According to PBEsol, Mn3FeAl4 (P4/mmm) (+1.5% isotropic strain within the (110) plane) (remark: doubtful) has a longest Mn bond length in the first coordination shell of 3.178 angstrom.